First-principles data

Compound & Space group & Case & Functional & Result \\
\hline
cubic AlBBe & F$\bar{4}$3m & holes & HSE06+SOC & maximum PF/τ at 300 K 18 ×10¹⁰ W/(m K² s); maximum PF/τ at 600 K 44 ×10¹⁰ W/(m K² s); maximum PF/τ at 900 K 73 ×10¹⁰ W/(m K² s) \\
triclinic C$_{6}$H$_{6}$KNaO$_{7}$ & P$\bar{1}$ & holes & HSE06+SOC & maximum PF/τ at 300 K 22 ×10¹⁰ W/(m K² s); maximum PF/τ at 600 K 19 ×10¹⁰ W/(m K² s) \\